* SnSi3Ge4 [P-43m]: MACE-MPA-0 (machine-learned potential) cell volume 185.6 Å³, number of atoms in the cell 8
* ZrSn3F10 [Cmcm]: r2SCAN+rVV10 cell volume 796.9 Å³, number of atoms in the cell 56
* CaMg2H6 [P4/mmm, #123]: PBE0 cell volume 105.9 Å³, number of formula units Z 1, volume per atom 11.77 Å³
* KCd2 [Fd-3m, #227]: DFT-PBEsol cell volume (24 atoms) 679.9 Å³, volume per atom 28.33 Å³
* Sc2RuCu [Fm-3m, #225]: DFT-HSE06 cell volume (Z = 4) 266.3 Å³
* NdTcB2O8 [P1, #1]: r2SCAN+rVV10 cell volume 179.9 Å³, number of formula units Z 1
* Mg5CdTeS2Se3 [Pmm2]: DFT-PBEsol cell volume 247.3 Å³, number of atoms in the cell 12, volume per atom 20.61 Å³
* AgGaBr4 [C222_1, #20]: DFT-r2SCAN cell volume (24 atoms) 796.6 Å³